1. Sr<sub>4</sub>Ta<sub>2</sub>O<sub>9</sub> (P6<sub>3</sub>/m), vanadium-on-tantalum substitution: r²SCAN with HSE06 band edges (remark: further charges may be stable) emission FWHM at 300 K for hole capture in charge state -1 0.69 eV
2. Mg<sub>2</sub>Si<sub>2</sub>As<sub>3</sub>P (C2), Ni<sub>Mg</sub>: r²SCAN with HSE06 band edges emission FWHM at 300 K for hole capture in charge state -1 0.22 eV
3. Al<sub>3</sub>O<sub>3</sub>N (R-3m), Al<sub>N</sub>: r²SCAN with HSE06 band edges emission FWHM at 300 K for hole capture in charge state +1 0.80 eV
4. Rb2ThF6 (P-62m), Rb vacancy: r²SCAN with HSE06 band edges (remark: further charges may be stable) emission FWHM at 300 K for electron capture in charge state 0 1.02 eV
5. Sr<sub>2</sub>CaBN<sub>3</sub> (P4/mmm), v<sub>N</sub>, site at 0 0 0, multiplicity 1, Wyckoff letter a: r²SCAN with HSE06 band edges (remark: further charges may be stable) emission FWHM at 300 K for hole capture in charge state +1 0.41 eV
6. sinoite (disilicon dinitride oxide), Al<sub>Si</sub>: DD-RSH-CAM (remark: further charges may be stable) emission FWHM at 300 K for electron capture in charge state 0 0.84 eV
7. BeSiAsP (I2<sub>1</sub>2<sub>1</sub>2<sub>1</sub>), v<sub>As</sub>: r²SCAN with HSE06 band edges emission FWHM at 300 K for hole capture in charge state 0 0.24 eV
8. Rb3Tl2I5 (C2/m), Te on I's site, site 2c at 0 0 0.5: r²SCAN+rVV10 with HSE06 band edges emission FWHM at 300 K for electron capture in charge state 0 0.38 eV
9. SrGa2O4 (P21), N on O's site, site 2a at 0.43 0.17 0.26: r²SCAN with HSE06 band edges emission FWHM at 300 K for hole capture in charge state -1 0.60 eV
10. Al<sub>4</sub>SiO<sub>8</sub> (C2/m), P<sub>Si</sub>: r²SCAN with HSE06 band edges emission FWHM at 300 K for hole capture in charge state 0 1.02 eV
11. KLaTe2 (R-3m), La vacancy: r²SCAN+rVV10 with HSE06 band edges (remark: further charges may be stable) emission FWHM at 300 K for electron capture in charge state -2 0.32 eV
12. Cu2HgSiTe3S (Cm), Si vacancy: r²SCAN+rVV10 with HSE06 band edges emission FWHM at 300 K for hole capture in charge state +1 0.21 eV
13. brannerite-type ZnV2O6 (C2/m), interstitial O: r²SCAN with HSE06 band edges emission FWHM at 300 K for electron capture in charge state +1 0.74 eV
14. Sr<sub>3</sub>WN<sub>4</sub> (Pmn2<sub>1</sub>), C<sub>N</sub>, 4b (0.2, 0.69, 0.55): r²SCAN with HSE06 band edges (remark: further charges may be stable) emission FWHM at 300 K for hole capture in charge state -1 0.42 eV
15. Sr3Ga4O9 (P-1), Mg on Ga's site, site 2i at 0.39 0.17 0.8: r²SCAN with HSE06 band edges emission FWHM at 300 K for electron capture in charge state 0 0.65 eV
16. zinc-blende ZnSe (F-43m), Cu on Zn's site: HSE06 (remark: further charges may be stable) emission FWHM at 300 K for electron capture in charge state 0 0.24 eV